formula & space group & method & L* value & CIELAB a* & colour coordinate b* & chroma in the CIE L*a*b* colour space \\
\hline
Sn$_{3}$Pt$_{4}$LaSr$_{2}$ & P-4m2 & r²SCAN & 76 & 2 & 7 & 7 \\